Within PBEsol, Pd3Bi2Se2 (C2/m) is found to have a conventional cell volume of 597.5 Å³, a number of atoms in the cell of 28 and a volume per atom of 21.34 Å³.
TaSbO5 (I4mm) was studied in PBEsol, where its conventional cell volume equals 259.9 Å³, its number of formula units Z equals 2 and its volume per atom equals 18.56 Å³.
Cu3O4Ru (Cmmm, #65) was studied in r2SCAN, where its conventional cell volume equals 202.4 Å³ and its number of formula units Z equals 2.
Within PBE, N6Nb2Ta2WZr (P-6, #174) is found to have a conventional cell volume (Z = 1) of 140.0 Å³ and a volume per atom of 11.67 Å³.
Ge3NiRu3Zr2 (Amm2, #38) was studied in PBEsol, where its conventional cell volume (18 atoms) equals 275.5 Å³ and its volume per atom equals 15.31 Å³.
hcp Ni (P63/mmc, #194) was studied in PBE, where its conventional cell volume equals 21.82 Å³, its number of atoms in the cell equals 2 and its volume per atom equals 10.91 Å³.
MgHgS2 (P3m1) was studied in MS-PBEl, where its conventional cell volume equals 198.6 Å³ and its number of atoms in the cell equals 8.
Within r2SCAN+U, FeNaO6Pt2 (P21/m, #11) is found to have a conventional cell volume of 228.2 Å³ and a number of formula units Z of 2.
Within PET-OMAD-S (machine-learned potential), Sc4ZnC2Pb (P-6m2) is found to have a conventional cell volume (Z = 1) of 140.1 Å³.
Within PBEsol, MgCdSeS (Cc) is found to have a conventional cell volume of 404.2 Å³ and a number of formula units Z of 4.
Au8TaZr (Cmmm, #65) was studied in EAM (force field) (remark: doubtful: it relaxed to a cell whose proportions differ from the given one's by over 8%), where its conventional cell volume equals 361.6 Å³ and its number of formula units Z equals 2.
LaCuSnSe3 (Cmcm) was studied in r2SCAN+rVV10, where its conventional cell volume (24 atoms) equals 607.9 Å³.
Within PBEsol, BInSb2 (R3m, #160) is found to have a conventional cell volume (hexagonal axes) of 303.5 Å³, a number of formula units Z of 3 and a volume per atom of 25.29 Å³.
In4BAs5 (R3m) was studied in PET-OMat-S (machine-learned potential), where its conventional cell volume (hexagonal axes, 30 atoms) equals 796.0 Å³.
Within LDA, tetragonal NiZn is found to have a conventional cell volume (Z = 1) of 22.17 Å³ and a volume per atom of 11.08 Å³.
NiYZn (Pnma, #62) was studied in PBE, where its conventional cell volume equals 215.6 Å³, its number of formula units Z equals 4 and its volume per atom equals 17.97 Å³.